Calculated properties

Cu16RuMo7O32 [P1] was studied in r²SCAN, where its unit cell volume (56 atoms) equals 721.8 Å³.
Within LDA, L12 ScIr3 is found to have a cell volume V (4 atoms) of 57.72 Å³.
ZnSi23 [No. 223] was studied in r²SCAN, where its unit cell volume (48 atoms) equals 1061 Å³.
SnPb3Se3Te [Pm] was studied in rev-vdW-DF2, where its unit-cell volume equals 243.5 Å³, its number of formula units Z equals 1 and its volume per atom equals 30.44 Å³.
Within MACE-MPA-0 (machine-learned potential), Zn5S2SeTe2 [No. 21] is found to have a volume of the conventional unit cell of 981.3 Å³, a number of formula units Z of 4 and a volume per atom of 24.53 Å³.
Within PBEsol, Hf4BN3 [Pm-3m] is found to have a volume of the conventional unit cell of 95.06 Å³ and a number of formula units Z of 1.
Within PET-OMat-S (machine-learned potential), RuGe [No. 216] is found to have a unit cell volume of 166.0 Å³ and a number of atoms in the cell of 8.
Ta2Nb2AsP3 [No. 25] was studied in PET-OMat-S (machine-learned potential), where its unit cell volume equals 131.6 Å³, its number of formula units Z equals 1 and its volume per atom equals 16.45 Å³.
RaTe [No. 221] was studied in r2SCAN+rVV10, where its unit cell volume equals 80.08 Å³ and its number of atoms in the cell equals 2.
Within MACE-MPA-0+D3(BJ) (machine-learned potential), CTi2O6 [No. 5] is found to have a cell volume (Z = 2) of 240.3 Å³ and a volume per atom of 13.35 Å³.
Within PBE, TaNbSb2 [No. 44] is found to have a cell volume of 173.8 Å³, a number of formula units Z of 2 and a volume per atom of 21.73 Å³.
Within r2SCAN+D4, PtS2Cl6 [P-1] is found to have a conventional cell volume (Z = 1) of 227.7 Å³.
FeCoPtNi [No. 10] was studied in LDA, where its volume of the conventional unit cell equals 46.59 Å³ and its number of formula units Z equals 1.
Within AM05, SnGeTe2 [No. 123] is found to have a unit cell volume of 114.5 Å³ and a number of formula units Z of 1.
Cs3ScBr6 [C2/c] was studied in r2SCAN+rVV10, where its volume of the unit cell (80 atoms) equals 3015 Å³ and its volume per atom equals 37.69 Å³.
Within r²SCAN, SrRhO6Br [No. 149] is found to have a conventional cell volume of 121.0 Å³ and a number of formula units Z of 1.
wurtzite InSb was studied in LDA, where its conventional cell volume (Z = 2) equals 132.9 Å³.
Within HSE12, TeSe3 [No. 167] is found to have a unit cell volume (hexagonal axes, 24 atoms) of 577.7 Å³.
Within PET-OMat-S (machine-learned potential), Hf2Zr2C3N [No. 166] is found to have a volume of the unit cell (hexagonal axes, Z = 3) of 301.9 Å³.
Heusler Ni2MnSn [Fm-3m] was studied in r²SCAN, where its unit-cell volume equals 218.1 Å³, its number of formula units Z equals 4 and its volume per atom equals 13.63 Å³.
Rb4SiTe4 [No. 137] was studied in r2SCAN+rVV10, where its cell volume equals 763.7 Å³, its number of formula units Z equals 2 and its volume per atom equals 42.43 Å³.
Bi6As10O23 [No. 1] was studied in r2SCAN+rVV10, where its unit cell volume equals 613.9 Å³ and its number of atoms in the cell equals 39.
Within r²SCAN, TiCoAl2 [No. 123] is found to have a conventional cell volume of 55.12 Å³ and a number of formula units Z of 1.
stibioclaudetite (SbAsO3) [No. 14] was studied in HSE06+D3, where its cell volume V equals 310.0 Å³ and its number of atoms in the cell equals 20.